{"compound": "α-SnSe", "system": "point defect Sb_Sn, at the chemical potential limit most favorable to the defect", "method": "r2SCAN+rVV10 with HSE06 band edges", "remark": "further charges may be stable", "formation energy with Fermi level in mid gap [eV]": 0.27}
{"compound": "Li4Mg2GeSi3Te4S8", "space_group": "P1", "method": "derived from HSE06, and from the study of doping limits (r2SCAN, against HSE06's band edges)", "span between the two doping limits [eV]": 0.42}
{"compound": "Pt3Al7", "space_group": "Im-3m", "system": "(211) surface", "method": "r2SCAN", "work function [eV]": 4.24}
{"compound": "zirconium vanadium chromium germanide Zr4V3CrGe4", "space_group": "C2/m", "system": "at 10 GPa", "method": "r2SCAN+rVV10", "computed band gap [eV]": 0.00}
{"compound": "LaCH", "space_group": "C2/m", "method": "r2SCAN", "field gradient Vzz (La) [×10²¹ V/m²]": -6.22, "field gradient's asymmetry (La)": 0.13, "quadrupole coupling size (La) [MHz]": 31.0, "highest NQR line (La) [MHz]": 6.63, "field gradient Vzz (C) [×10²¹ V/m²]": -5.39, "field gradient's asymmetry (C)": 0.00}
{"compound": "CrV2S6", "space_group": "C2/m", "method": "PBEsol+DMFT", "computed band gap [eV]": 0.00}
{"compound": "NiPd5", "space_group": "R32", "method": "r2SCAN", "energy above hull [meV/atom]": 58, "cohesive energy [eV/atom]": 4.15, "density [g/cm³]": 11.31}
{"compound": "strontium nickel zinc phosphide Sr2NiZn2P3", "space_group": "P6_3/mmc", "method": "r2SCAN", "hydrostatic bulk modulus [GPa]": 74.9}